DFT results

Calculations on Ti4NbIn3 (I4/mmm) with r2SCAN+rVV10 yield a ν_NQR of the highest-frequency ⁹³Nb line of 2.34 MHz.